Calculated properties

C4H16CaCl2N8O4 [P21/c] was studied in r2SCAN+rVV10 shifted to the HSE06 gap, where its refractive index extrapolated to infinite wavelength equals 1.60, its electronic dielectric constant equals 2.57, its n at 589 nm equals 1.62, its birefringence Δn at long wavelengths equals 0.072, its optical birefringence at 589 nm equals 0.078 and its Abbe number V_d equals 51. Within DFT (r2SCAN), Ti2NbRh5 [Pbam] is found to have a Ti 3d PDOS at E_F (states/eV/Ti atom) of 0.34, a Nb 4d PDOS at E_F (states/eV/Nb atom) of 0.58 and a Rh 4d PDOS at E_F (states/eV/Rh atom) of 0.29. LaGaBi2 [P6/mmm] was studied in r2SCAN+rVV10, where its ρ_calc equals 8.90 g/cm3, its decomposition energy (negative if stable) equals -16 meV atom⁻¹, its atomisation energy per atom equals 3.78 eV per atom and its total DOS at the Fermi energy equals 0.26 per eV per atom. Within r2SCAN+rVV10, HgAt3 [C2] is found to have a ΔE_hull of 3 meV atom⁻¹, a ρ_calc of 7.98 g/cm3 and a formation enthalpy with spin-orbit coupling of -0.123 eV per atom. Within hybrid DFT (HSE06), K4U3NpO12 [Im-3m] is found to have a max. abs. magnetic moment per Np atom (within atomic spheres) of 1.83 Bohr magnetons and a max. abs. magnetic moment per U atom (within atomic spheres) of 0.89 Bohr magnetons. HgSiAsH [P3m1] was studied in r2SCAN+rVV10 shifted to the HSE06 gap, where its calculated E_onset − E_g equals 0.55 eV, its photon energy at which the direct absorption coefficient reaches 10 μm⁻¹ equals 2.46 eV, its direct optical absorption coefficient α at λ = 589 nm equals 0.00 per μm and its ideal PCE at 0.5 μm absorber thickness (direct transitions only) equals 10.7 %. An Au-on-Ni substitution in NiHfP2 [P4/nmm] (1 in 8) was studied in DFT (LDA) (remark: doubtful: it includes the strain energy of another functional's geometry), where its energy of substitution equals 2.49 eV. Within DFT-PBEsol, baddeleyite-type HfO2 (-2.25% biaxial strain in the (001) plane, other dimensions held) is found to have a strain energy of 21.86 meV atom⁻¹ and a mean in-plane stress (negative in compression) of -13.88 GPa. xifengite (Fe5Si3) was studied in DFT (r2SCAN), where its interband contribution to ε_2 at 0.5 eV equals 56, its interband contribution to ε_2 at 0.75 eV equals 40, its interband contribution to ε_2 at 1 eV equals 29, its interband contribution to ε_2 at 1.25 eV equals 25, its interband contribution to ε_2 at 1.5 eV equals 22 and its interband contribution to ε_2 at 2 eV equals 20. YSc4Ir5 [P4/mmm] was studied in DFT (r2SCAN), where its shear modulus equals 68.7 GPa, its modulus of elasticity equals 182 GPa, its ν equals 0.32, its ρ_calc equals 11.9 g/cm3, its modulus of hydrostatic compression equals 171 GPa and its elastic anisotropy index Aᵁ equals 0.38. Within r2SCAN+rVV10, LaSb3Te6 [P21/m] is found to have a total magnetic moment per atom of 0.00 μ_B/atom. Ca2PdPt3Sb4 [P-4m2] was studied in DFT (r2SCAN), where its electronic density of states at the Fermi level N(E_F) equals 0.43 per eV per atom. Within DFT (r2SCAN), Ca2Pt7GaAs3 [I-4m2] is found to have a free-carrier plasma energy without interband screening of 2.20 eV, a smallest eigenvalue of the unscreened plasma frequency tensor of 1.16 eV, an energy of the lowest plasmon mode of 14.51 eV, a plasmonic quality factor −ε_1/ε_2 at 633 nm of 0.09, a solar-weighted absorptance of an optically thick sample of 44 % and a daylight transmission at 10 nm thickness of 23 %. Sr3P2S8 [P-3m1] was studied in DFT (r2SCAN), where its principal EFG component V_zz at the P site equals -0.132 ×10²¹ V/m² and its P-site field-gradient asymmetry parameter equals 0.00. NdRh3C [Pm-3m] was studied in DFT (r2SCAN), where its average atomic basin volume of neodymium from Bader analysis equals 16.4 Å3, its average atomic basin volume of rhodium from Bader analysis equals 16.6 Å3 and its average atomic basin volume of carbon from Bader analysis equals 8.1 Å3. Rh5ZnGa6 [Immm] was studied in DFT (r2SCAN), where its interband contribution to ε_2 at 0.5 eV equals 68, its interband contribution to ε_2 at 0.75 eV equals 32, its interband contribution to ε_2 at 1 eV equals 28, its interband contribution to ε_2 at 1.25 eV equals 18, its interband contribution to ε_2 at 1.5 eV equals 15 and its interband contribution to ε_2 at 2 eV equals 12. HgAlF5 [Immm] was studied in DFT (r2SCAN), where its closest Al–F contact distance equals 1.78 Å and its closest Hg–F contact distance equals 2.18 Å. Within r2SCAN+rVV10, Nd3SbTe2 [Immm] is found to have a bulk modulus of 63 GPa. Within r2SCAN+D3, non-crystalline Se0.432Ge0.36Te0.088Si0.07Sb0.05 (remark: a learned potential made the glass) is found to have a per-atom formation energy of -0.136 eV per atom. Within r2SCAN+rVV10, Fr2NbIBr5 [I4mm] is found to have a ΔE_hull of 5 meV atom⁻¹, a ρ_calc of 5.35 g/cm3 and a formation enthalpy with spin-orbit coupling of -1.488 eV per atom. Ca2CuZn3Ga4 [P-4m2] was studied in DFT (r2SCAN), where its absolute value of the nuclear quadrupole coupling constant of copper equals 1.53 MHz and its highest Cu NQR frequency equals 0.764 MHz. Within PET-OMat-S (machine-learned potential), Ti4Pt [R-3m] is found to have a lowest zone-center optical phonon frequency (negative if imaginary) of 132.7 1/cm. Ca2PH [P4/nmm] was studied in hybrid DFT (HSE06), where its formation energy equals -0.97 eV per atom. Within DFT (r2SCAN), LaSiP3 [P21/c] (at 300 K) is found to have a lattice thermal conductivity κ_L of 4.2 W/mK, a lattice thermal conductivity without isotope scattering of 4.2 W/mK, a lattice thermal conductivity at a crystallite size of 100 nm of 2.5 W/mK, a thermal diffusivity of the lattice of 2.6 mm²/s, a constant-volume heat capacity of 1.61 MJ/(m³ K) and a C_v-weighted anharmonic phonon linewidth as % of frequency of 1.0.